Simulation summary

| formula | space group | method | result |
|---|---|---|---|
| Sr10RhRu4O20 | I4/m | r2SCAN meta-GGA | average Bader volume of Sr 16.4 Å^3; average Bader volume of Rh 10.8 Å^3; average Bader volume of Ru 10.0 Å^3; average Bader volume of O 13.3 Å^3 |
| KZnUN3 | No. 11 | r2SCAN meta-GGA | average Bader volume of K 21.6 Å^3; average Bader volume of Zn 13.4 Å^3; average Bader volume of U 16.1 Å^3; average Bader volume of N 17.2 Å^3 |
| Cu2NpI6 | No. 12 | r²SCAN+U+rVV10 | average Bader volume of Cu 15.6 Å^3; average Bader volume of Np 22.0 Å^3; average Bader volume of I 45.7 Å^3 |
| Hf3Co2Si3 | Cmcm | r2SCAN meta-GGA | average Bader volume of Hf 14.1 Å^3; average Bader volume of Co 13.7 Å^3; average Bader volume of Si 16.7 Å^3 |
| LaMgAgAl | No. 216 | r2SCAN meta-GGA | average Bader volume of La 23.5 Å^3; average Bader volume of Mg 7.9 Å^3; average Bader volume of Ag 29.7 Å^3; average Bader volume of Al 32.4 Å^3 |
| BaIn2Sb2 | No. 194 | r²SCAN+rVV10 | average Bader volume of Ba 29.4 Å^3; average Bader volume of In 30.1 Å^3; average Bader volume of Sb 43.5 Å^3 |
| LaAu2Sn | P63/mmc | r2SCAN meta-GGA | average Bader volume of La 21.6 Å^3; average Bader volume of Au 25.1 Å^3; average Bader volume of Sn 24.9 Å^3 |
| PbCH5SBr3 | Pm | r2SCAN meta-GGA | average Bader volume of Pb 25.3 Å^3; average Bader volume of C 11.8 Å^3; average Bader volume of H 6.4 Å^3; average Bader volume of S 22.2 Å^3; average Bader volume of Br 41.2 Å^3 |
| YZrFe4Si4 | No. 123 | r2SCAN meta-GGA | average Bader volume of Y 14.1 Å^3; average Bader volume of Zr 14.3 Å^3; average Bader volume of Fe 12.8 Å^3; average Bader volume of Si 17.4 Å^3 |
| N2BrCl | No. 15 | r²SCAN+rVV10 | average Bader volume of N 18.9 Å^3; average Bader volume of Br 32.0 Å^3; average Bader volume of Cl 29.3 Å^3 |
| Sm2Mn12P7 | P-6 | r2SCAN meta-GGA | average Bader volume of Sm 16.9 Å^3; average Bader volume of Mn 11.6 Å^3; average Bader volume of P 18.6 Å^3 |
| Na2MnNp2S6 | No. 12 | r2SCAN meta-GGA | average Bader volume of Na 9.6 Å^3; average Bader volume of Mn 12.4 Å^3; average Bader volume of Np 18.9 Å^3; average Bader volume of S 32.3 Å^3 |
| C12H17ClN2OS | No. 2 | r²SCAN+rVV10 | average Bader volume of C 9.0 Å^3; average Bader volume of H 6.0 Å^3; average Bader volume of O 15.2 Å^3; average Bader volume of N 13.1 Å^3; average Bader volume of S 26.4 Å^3; average Bader volume of Cl 35.3 Å^3 |
| LaCeMn2Sb2O2 | P4mm | r2SCAN meta-GGA | average Bader volume of La 20.4 Å^3; average Bader volume of Ce 19.9 Å^3; average Bader volume of Mn 15.4 Å^3; average Bader volume of Sb 36.2 Å^3; average Bader volume of O 13.7 Å^3 |
| Zn4O3S | No. 121 | r2SCAN meta-GGA | average Bader volume of Zn 11.0 Å^3; average Bader volume of O 13.3 Å^3; average Bader volume of S 23.2 Å^3 |
| ThV2Al20 | No. 227 | r2SCAN meta-GGA | average Bader volume of Th 23.1 Å^3; average Bader volume of V 14.8 Å^3; average Bader volume of Al 16.3 Å^3 |
| SrCa3Pb2 | No. 26 | r2SCAN meta-GGA | average Bader volume of Sr 23.7 Å^3; average Bader volume of Ca 17.6 Å^3; average Bader volume of Pb 64.6 Å^3 |
| BiScS2 | No. 13 | r²SCAN+rVV10 | average Bader volume of Bi 33.0 Å^3; average Bader volume of Sc 9.8 Å^3; average Bader volume of S 27.4 Å^3 |
| Sr7Al13 | No. 164 | r2SCAN meta-GGA | average Bader volume of Sr 20.5 Å^3; average Bader volume of Al 27.0 Å^3 |
| Ag2Zn | No. 15 | r2SCAN meta-GGA | average Bader volume of Ag 17.4 Å^3; average Bader volume of Zn 13.8 Å^3 |
| Cd4SiS6 | Cc | r2SCAN meta-GGA | average Bader volume of Cd 19.4 Å^3; average Bader volume of Si 5.4 Å^3; average Bader volume of S 29.1 Å^3 |
| MgRh3Zn2 | No. 123 | r2SCAN meta-GGA | average Bader volume of Mg 5.0 Å^3; average Bader volume of Rh 18.8 Å^3; average Bader volume of Zn 10.7 Å^3 |
| Ac4FeOS6 | No. 8 | r2SCAN meta-GGA | average Bader volume of Fe 13.5 Å^3; average Bader volume of Ac 23.7 Å^3; average Bader volume of O 14.3 Å^3; average Bader volume of S 29.5 Å^3 |
| Cs3Ag2YF9 | No. 164 | r2SCAN meta-GGA | average Bader volume of Cs 32.8 Å^3; average Bader volume of Ag 16.5 Å^3; average Bader volume of Y 12.1 Å^3; average Bader volume of F 15.2 Å^3 |